Calculated properties

Task: estimate the Boltzmann equation in PET-OMat, on a structure that the potential relaxed and DFT didn't result for orthorhombic KDyF<sub>4</sub> in Pnma (temperature: 300).
Answer: share of the lattice thermal conductivity that is tunnelling between modes at 300 K by the Boltzmann equation in a learned potential 20.00 %, share of the heat-carrying phonons' scattering that is by four-phonon collisions at 300 K by the Boltzmann equation in a learned potential 8.0 %, free path beyond which half of the heat is carried at 300 K by the Boltzmann equation in a learned potential 9.8 nm, lattice thermal conductivity along a at 300 K by the Boltzmann equation in a learned potential 2.00 W/(m K), lattice thermal conductivity along b at 300 K by the Boltzmann equation in a learned potential 2.98 W/(m K) and lattice thermal conductivity along c at 300 K by the Boltzmann equation in a learned potential 1.37 W/(m K)

Task: estimate the Boltzmann equation in PET-MAD, on a structure that the potential relaxed and DFT didn't result for cubic Ag<sub>4</sub>Al<sub>3</sub>Ge<sub>3</sub>O<sub>12</sub>I in P-43n (temperature: 300).
Answer: share of the lattice thermal conductivity that is tunnelling between modes at 300 K by the Boltzmann equation in a learned potential 25.55 %, share of the heat-carrying phonons' scattering that is by four-phonon collisions at 300 K by the Boltzmann equation in a learned potential 9.6 %, free path beyond which half of the heat is carried at 300 K by the Boltzmann equation in a learned potential 40.0 nm, lattice thermal conductivity along a at 300 K by the Boltzmann equation in a learned potential 1.35 W/(m K), lattice thermal conductivity along b at 300 K by the Boltzmann equation in a learned potential 1.35 W/(m K) and lattice thermal conductivity along c at 300 K by the Boltzmann equation in a learned potential 1.35 W/(m K)

Task: estimate the Boltzmann equation in PET-MAD, on a structure that the potential relaxed and DFT didn't result for rhombohedral Ir<sub>2</sub>Te<sub>3</sub> in R-3c (temperature: 300).
Answer: share of the lattice thermal conductivity that is tunnelling between modes at 300 K by the Boltzmann equation in a learned potential 0.88 %, share of the heat-carrying phonons' scattering that is by four-phonon collisions at 300 K by the Boltzmann equation in a learned potential 4.2 %, free path beyond which half of the heat is carried at 300 K by the Boltzmann equation in a learned potential 64.1 nm, lattice thermal conductivity along a at 300 K by the Boltzmann equation in a learned potential 11.01 W/(m K), lattice thermal conductivity along b at 300 K by the Boltzmann equation in a learned potential 11.01 W/(m K) and lattice thermal conductivity along c at 300 K by the Boltzmann equation in a learned potential 12.07 W/(m K)

Q: What does Boltzmann equation in PET-MAD, on a structure that the potential relaxed and DFT didn't give for tetragonal NbBO<sub>4</sub> in I4<sub>1</sub>/amd (temperature: 300)?
A: The share of the lattice thermal conductivity that is tunnelling between modes at 300 K by the Boltzmann equation in a learned potential is 1.77 %, the share of the heat-carrying phonons' scattering that is by four-phonon collisions at 300 K by the Boltzmann equation in a learned potential is 4.3 %, the free path beyond which half of the heat is carried at 300 K by the Boltzmann equation in a learned potential is 91.5 nm, the lattice thermal conductivity along a at 300 K by the Boltzmann equation in a learned potential is 30.11 W/(m K), the lattice thermal conductivity along b at 300 K by the Boltzmann equation in a learned potential is 30.11 W/(m K) and the lattice thermal conductivity along c at 300 K by the Boltzmann equation in a learned potential is 43.05 W/(m K).

Task: estimate the Boltzmann equation in PET-MAD, on a structure that the potential relaxed and DFT didn't result for rhombohedral CaMgS<sub>2</sub> in R-3m (temperature: 300).
Answer: share of the lattice thermal conductivity that is tunnelling between modes at 300 K by the Boltzmann equation in a learned potential 2.42 %, share of the heat-carrying phonons' scattering that is by four-phonon collisions at 300 K by the Boltzmann equation in a learned potential 17.7 %, free path beyond which half of the heat is carried at 300 K by the Boltzmann equation in a learned potential 14.7 nm, lattice thermal conductivity along a at 300 K by the Boltzmann equation in a learned potential 9.21 W/(m K), lattice thermal conductivity along b at 300 K by the Boltzmann equation in a learned potential 9.21 W/(m K) and lattice thermal conductivity along c at 300 K by the Boltzmann equation in a learned potential 11.15 W/(m K)

Q: What does Boltzmann equation in PET-MAD, on a structure that the potential relaxed and DFT didn't give for tetragonal cadmium tin phosphide (CdSnP<sub>2</sub>) in P-4m2 (temperature: 300, grain: 20)?
A: The share of the lattice thermal conductivity that is tunnelling between modes at 300 K by the Boltzmann equation in a learned potential is 0.12 %, the share of the heat-carrying phonons' scattering that is by four-phonon collisions at 300 K by the Boltzmann equation in a learned potential is 19.9 %, the free path beyond which half of the heat is carried at 300 K by the Boltzmann equation in a learned potential is 214.8 nm, the lattice thermal conductivity along a at 300 K by the Boltzmann equation in a learned potential is 21.04 W/(m K), the lattice thermal conductivity along b at 300 K by the Boltzmann equation in a learned potential is 21.04 W/(m K) and the lattice thermal conductivity along c at 300 K by the Boltzmann equation in a learned potential is 19.71 W/(m K).
As measured, CdSnP2 (chalcopyrite, I-42d) has a thermal conductivity of 14 W/(m K) (300 K).

Task: estimate the Boltzmann equation in PET-MAD, on a structure that the potential relaxed and DFT didn't result for BeAlAsPo in R3m (temperature: 300).
Answer: share of the lattice thermal conductivity that is tunnelling between modes at 300 K by the Boltzmann equation in a learned potential 0.00 %, share of the heat-carrying phonons' scattering that is by four-phonon collisions at 300 K by the Boltzmann equation in a learned potential 11.0 %, free path beyond which half of the heat is carried at 300 K by the Boltzmann equation in a learned potential 196.5 nm, lattice thermal conductivity along a at 300 K by the Boltzmann equation in a learned potential 52.14 W/(m K), lattice thermal conductivity along b at 300 K by the Boltzmann equation in a learned potential 52.14 W/(m K) and lattice thermal conductivity along c at 300 K by the Boltzmann equation in a learned potential 36.12 W/(m K)